Calculated properties

[WC] beta′-RuTa, +1% equibiaxial strain in (100): reflectance at 589 nm = 53.46 %, refractive index at 589 nm = 4.406, extinction coefficient at 589 nm = 2.940, refractive index at 193 nm = 1.154, extinction coefficient at 193 nm = 3.100